First-principles data

r2SCAN run on Mg3Ir3Ga2 (space group No. 71) finished: hyperbolic window width = 0.00 eV, average interband dielectric loss factor ε″ over the 800–2500 nm band = 37
r2SCAN run on InSn4 (space group No. 71) finished: hyperbolic window width = 0.00 eV, average interband dielectric loss factor ε″ over the 800–2500 nm band = 45
r2SCAN run on SrLa2MgRh (space group No. 123) finished: hyperbolic window width = 0.00 eV, average interband dielectric loss factor ε″ over the 800–2500 nm band = 31
r2SCAN run on CaMgIn (space group No. 139) finished: hyperbolic window width = 0.00 eV, average interband dielectric loss factor ε″ over the 800–2500 nm band = 28
r2SCAN run on CaCu5-type YbCu5 finished: hyperbolic window width = 0.00 eV, average interband dielectric loss factor ε″ over the 800–2500 nm band = 44
r2SCAN run on Ba3Mg3Al8 (space group Immm) finished: hyperbolic window width = 0.00 eV, average interband dielectric loss factor ε″ over the 800–2500 nm band = 32
r2SCAN+rVV10 run on CaLaN (space group P4/nmm) finished: hyperbolic window width = 0.00 eV, average interband dielectric loss factor ε″ over the 800–2500 nm band = 9.5
r2SCAN run on YPdAg2 (space group No. 63) finished: hyperbolic window width = 0.00 eV, average interband dielectric loss factor ε″ over the 800–2500 nm band = 36